Computed values

DFT-HSE06 predicts that Ti4NbCo (P4/mmm) has a lowest q = 0 optical phonon frequency ν$_{opt}$ (minus sign if imaginary) of 104.0 cm⁻¹.

r2SCAN and r2SCAN+rVV10 gives triclinic In$_2$ZnTeSe$_3$ (P1, triclinic) an electronic contribution to the dielectric constant of 7.39, an ionic contribution to the dielectric constant of 3.28, a n of 2.72, a birefringence of 0.080, a R (below E$_g$) of 0.214 and an electronic polarizability of 32.4 Å³ per formula unit.

DFT-r2SCAN gives monoclinic MgCaSrSi$_2$O$_7$ (P2$_1$, monoclinic) a c$_V$(298 K) of 0.648 J g⁻¹ K⁻¹.

DFT-r2SCAN predicts that B3 beryllium selenide (+1.5% biaxial strain in the (001) plane) has a total energy per atom referenced to zero strain of 3.322 meV atom⁻¹ and a mean in-plane stress (negative in compression) of 2.068 GPa.

RPBE predicts that the (01-11) face of trigonal Ga$_3$Pt$_2$ (P-3m1, trigonal) (slab: large) has an oxygen adsorption energy calculated with the RPBE functional of 1.15 eV, a RPBE-calculated adsorption energy E$_{ads}$ for CO of -0.63 eV and a difference in adsorption energy (O minus CO) calculated with the RPBE functional of 1.78 eV.

DFT-r2SCAN gives tetragonal Ga$_5$MnHf (P4/mmm, tetragonal) a Mn–Ga nearest-neighbor distance of 2.47 angstrom, a distance between nearest gallium atoms of 2.68 angstrom and a Hf–Ga nearest-neighbor distance of 2.89 angstrom.

DFT-HSE06 predicts that triclinic IrCoLaRaO$_6$ (P1, triclinic) has a calculated E$_g$ of 1.23 eV.

DFT-r2SCAN predicts that a neutral C-site vacancy (next to 3 Hf and 3 Zr) in monoclinic ZrHf$_2$C$_3$ (C2/m, monoclinic) (24-atom cell) has a DOS near E$_F$ (about ±0.4 eV) of 0.193 states/eV per atom.